Computed values

Hg₃Tl (Pm-3m) was studied in r2SCAN, where its single-crystal elastic constant C11 equals 29.6 GPa, its single-crystal elastic constant C12 equals 26.3 GPa and its single-crystal elastic constant C44 equals 4.1 GPa.

Ni5AlP (P4/mmm) was studied in r2SCAN, where its single-crystal elastic constant C11 equals 314 GPa, its single-crystal elastic constant C12 equals 161 GPa, its single-crystal elastic constant C13 equals 145 GPa, its single-crystal elastic constant C33 equals 325 GPa, its single-crystal elastic constant C44 equals 115 GPa and its single-crystal elastic constant C66 equals 132 GPa.

Within r2SCAN, Sm₂Ta₂O₇Cl₂ (C2/m) is found to have a single-crystal elastic constant C11 of 191 GPa, a single-crystal elastic constant C12 of 66.5 GPa, a single-crystal elastic constant C13 of 116 GPa, a single-crystal elastic constant C22 of 342 GPa, a single-crystal elastic constant C23 of 97.7 GPa and a single-crystal elastic constant C33 of 255 GPa.

Within r2SCAN, YbZnIn (P6₃/mmc) is found to have a single-crystal elastic constant C11 of 129 GPa, a single-crystal elastic constant C12 of 36.4 GPa, a single-crystal elastic constant C13 of 30.0 GPa, a single-crystal elastic constant C33 of 64.5 GPa and a single-crystal elastic constant C44 of 37.2 GPa.

Within r2SCAN+rVV10, AgIn₂Te₃ (Imm2) is found to have a single-crystal elastic constant C11 of 98.8 GPa, a single-crystal elastic constant C12 of 27.4 GPa, a single-crystal elastic constant C13 of 41.8 GPa, a single-crystal elastic constant C22 of 47.7 GPa, a single-crystal elastic constant C23 of 20.3 GPa and a single-crystal elastic constant C33 of 28.3 GPa.

Ba₃Zr₂MoO₉ (C2/m) was studied in r2SCAN+U, where its single-crystal elastic constant C44 equals 106 GPa, its single-crystal elastic constant C55 equals 105 GPa, its single-crystal elastic constant C66 equals 89.1 GPa, its single-crystal elastic constant C15 equals -13.5 GPa, its single-crystal elastic constant C25 equals 13.8 GPa and its single-crystal elastic constant C35 equals 9.2 GPa.

Within r2SCAN, Zr₁₀Ga₆C (P-31m) is found to have a single-crystal elastic constant C11 of 233 GPa, a single-crystal elastic constant C12 of 84.9 GPa, a single-crystal elastic constant C13 of 75.5 GPa, a single-crystal elastic constant C33 of 150 GPa, a single-crystal elastic constant C44 of 73.2 GPa and a single-crystal elastic constant C15 of 9.5 GPa.

Within r2SCAN+rVV10, HfSeS (P3m1) is found to have a single-crystal elastic constant C11 of 139 GPa, a single-crystal elastic constant C12 of 26.8 GPa, a single-crystal elastic constant C13 of 8.5 GPa, a single-crystal elastic constant C33 of 36.5 GPa, a single-crystal elastic constant C44 of 10.5 GPa and a single-crystal elastic constant C14 of -3.1 GPa.

Ba₂SmInSe₅ (Cmc2₁) was studied in r2SCAN+rVV10 and r2SCAN, where its single-crystal elastic constant C44 equals 19.6 GPa, its single-crystal elastic constant C55 equals 34.2 GPa and its single-crystal elastic constant C66 equals 25.3 GPa.

La4Mg3Ir2 (P2/m) was studied in r2SCAN, where its single-crystal elastic constant C46 equals -0.7 GPa.

Within r2SCAN, MoFe₄Cu (F-43m) is found to have a single-crystal elastic constant C11 of 282 GPa, a single-crystal elastic constant C12 of 121 GPa and a single-crystal elastic constant C44 of 123 GPa.

Within r2SCAN+rVV10, Ba₅Hf₄S₁₃ (I4/mmm) is found to have a single-crystal elastic constant C11 of 157 GPa, a single-crystal elastic constant C12 of 34.3 GPa, a single-crystal elastic constant C13 of 37.0 GPa, a single-crystal elastic constant C33 of 142 GPa, a single-crystal elastic constant C44 of 30.1 GPa and a single-crystal elastic constant C66 of 36.4 GPa.

Within r2SCAN+rVV10, C₆H₇N₅O₄S (P-1) is found to have a single-crystal elastic constant C11 of 21.7 GPa, a single-crystal elastic constant C12 of 9.3 GPa, a single-crystal elastic constant C13 of 15.2 GPa, a single-crystal elastic constant C22 of 56.1 GPa, a single-crystal elastic constant C23 of 36.6 GPa and a single-crystal elastic constant C33 of 57.2 GPa.

Within r2SCAN, NpB₂ (P6/mmm) is found to have a single-crystal elastic constant C11 of 344 GPa, a single-crystal elastic constant C12 of 6.8 GPa, a single-crystal elastic constant C13 of 91.9 GPa, a single-crystal elastic constant C33 of 392 GPa and a single-crystal elastic constant C44 of 192 GPa.

Within r2SCAN, Ag₂CuRhO₄ (P2/m) is found to have a single-crystal elastic constant C46 of -1.1 GPa.

Within r2SCAN, Ga(SO₄)F (C2/c) is found to have a single-crystal elastic constant C46 of 1.0 GPa.

Within r2SCAN+rVV10, Ca₂YSe₃ (P-3m1) is found to have a single-crystal elastic constant C11 of 117 GPa, a single-crystal elastic constant C12 of 30.9 GPa, a single-crystal elastic constant C13 of 43.1 GPa, a single-crystal elastic constant C33 of 106 GPa, a single-crystal elastic constant C44 of 54.9 GPa and a single-crystal elastic constant C14 of 18.4 GPa.

Within r2SCAN, Sr₂RhIr (Amm2) is found to have a single-crystal elastic constant C44 of 26.9 GPa, a single-crystal elastic constant C55 of 17.7 GPa and a single-crystal elastic constant C66 of 16.6 GPa.

Within r2SCAN+rVV10, C₁₁H₁₁ClO₃ (P2₁) is found to have a single-crystal elastic constant C44 of 2.4 GPa, a single-crystal elastic constant C55 of 5.2 GPa, a single-crystal elastic constant C66 of 7.6 GPa, a single-crystal elastic constant C15 of 1.3 GPa, a single-crystal elastic constant C25 of 0.7 GPa and a single-crystal elastic constant C35 of -7.2 GPa.

Within r2SCAN, Ag2ZrF6 (P21/c) is found to have a single-crystal elastic constant C46 of 0.6 GPa.

L12 Cu₃Au (Pm-3m) was studied in r2SCAN, where its single-crystal elastic constant C11 equals 201 GPa, its single-crystal elastic constant C12 equals 141 GPa and its single-crystal elastic constant C44 equals 74.0 GPa. When Cu3Au (Pm-3m) is measured, the C11 is 190.7 GPa (single crystal), the C12 is 138.3 GPa (single crystal) and the C44 is 66.3 GPa (single crystal).

Within r2SCAN+rVV10 and r2SCAN, AgCuZnSiTe₄ (I-4) is found to have a single-crystal elastic constant C11 of 73.2 GPa, a single-crystal elastic constant C12 of 45.3 GPa, a single-crystal elastic constant C13 of 46.4 GPa, a single-crystal elastic constant C33 of 73.5 GPa, a single-crystal elastic constant C44 of 28.8 GPa and a single-crystal elastic constant C66 of 28.0 GPa.

Within r2SCAN, La₂Pt₆SiB (I4mm) is found to have a single-crystal elastic constant C11 of 234 GPa, a single-crystal elastic constant C12 of 118 GPa, a single-crystal elastic constant C13 of 129 GPa, a single-crystal elastic constant C33 of 243 GPa, a single-crystal elastic constant C44 of 60.3 GPa and a single-crystal elastic constant C66 of 49.5 GPa.

Within r2SCAN, Dy₂SnS₅ (Pbam) is found to have a single-crystal elastic constant C44 of 58.1 GPa, a single-crystal elastic constant C55 of 43.1 GPa and a single-crystal elastic constant C66 of 47.0 GPa.